Formula	Space group	Functional	Volume of the conventional unit cell [Å³]	Number of formula units Z	Volume per atom [Å³]
In2Te5(I)	Cc, monoclinic	r²SCAN+rVV10	982.0	4	35.07
K2AcRhO5	Immm, orthorhombic	DFT (r2SCAN)	276.3	2	15.35